Computed values

MgTlF$_3$ fluoroperovskite, pressurized to 8 GPa
functional: AFQMC
bulk modulus: 115 GPa

TaReSi (P-62m)
functional: r²SCAN
bulk modulus: 276 GPa

tetragonal S2 Ta3 (#139)
functional: HSE06+D3(BJ)
bulk modulus: 202 GPa

monoclinic Ba1 Ca2 Pb3 S6 (#12)
functional: PET-MAD-S 1.6+D3(BJ) (machine-learned potential)
bulk modulus: 54 GPa

C12H24INaO6 (R-3)
functional: r2SCAN+rVV10
bulk modulus: 16 GPa

orthorhombic Be1 Cd1 Te2 (#33)
functional: r2SCAN+rVV10
bulk modulus: 51 GPa

monoclinic Hf1 S4 Te1 (#12)
functional: rVV10
bulk modulus: 36 GPa

Ba2Pd3In (R-3m)
functional: r²SCAN
bulk modulus: 63 GPa

rhombohedral In1 Te6 Zn5 (#160)
functional: r²SCAN
bulk modulus: 44 GPa

Ba2ZnSbO6 (Fm-3m)
functional: r2SCAN+rVV10
bulk modulus: 115 GPa

hexagonal Bi2 Pd1 Zr6 (#189)
functional: r²SCAN
bulk modulus: 114 GPa

triclinic N4 Sc1 Ti5 (#2)
functional: GGA-PBEsol
bulk modulus: 197 GPa

tetragonal Cu3 Hf2 Rh1 (#99)
functional: r²SCAN
bulk modulus: 160 GPa

monoclinic Cr1 Ge6 Nb1 Ta4 (#10)
functional: PET-OMat-S (machine-learned potential)
bulk modulus: 109 GPa

rhombohedral Co1 Fe1 Pd3 (#160)
functional: EAM (force field)
bulk modulus: 186 GPa

trigonal Cd1 Mg1 O3 Zn1 (#156)
functional: GGA-PBEsol
bulk modulus: 119 GPa

orthorhombic La3 O7 Sb1 (#63)
functional: r²SCAN
bulk modulus: 129 GPa

cubic PrBi (praseodymium bismuthide) (#225)
functional: r2SCAN+rVV10
bulk modulus: 56 GPa

tetragonal Mg4 Mo1 Rh5 (#123)
functional: r²SCAN
bulk modulus: 146 GPa

tetragonal Al8 Cu3 Ir1 (#89)
functional: PET-OMAD-S (machine-learned potential)
bulk modulus: 111 GPa

rhombohedral O12 Sn1 V6 (#148)
functional: r²SCAN
bulk modulus: 222 GPa

tetragonal Ru5 Sc4 Ta1 (#123)
functional: r²SCAN
bulk modulus: 173 GPa

tetragonal Ru1 Si1 V2 (#91)
functional: r²SCAN
bulk modulus: 246 GPa

VSn (I4/mmm)
functional: r²SCAN
bulk modulus: 88 GPa

Sr5SSe4 (Immm)
functional: SevenNet-0 (machine-learned potential)
bulk modulus: 42 GPa

orthorhombic In1 Mg1 Sc2 (#63)
functional: r²SCAN
bulk modulus: 63 GPa

InAlN2 (Cm)
functional: r2SCAN+rVV10
bulk modulus: 175 GPa

monoclinic Li1 O2 Sm1 (#14)
functional: r²SCAN
bulk modulus: 121 GPa

Mg6NiAg2 (P-62m)
functional: r²SCAN
bulk modulus: 59 GPa

hexagonal Ca1 Na1 Sb1 (#189)
functional: r²SCAN
bulk modulus: 35 GPa

tetragonal Nb8 Rh1 (#139)
functional: r²SCAN
bulk modulus: 192 GPa

orthorhombic Ce1 N4 Nb2 (#63)
functional: r²SCAN
bulk modulus: 230 GPa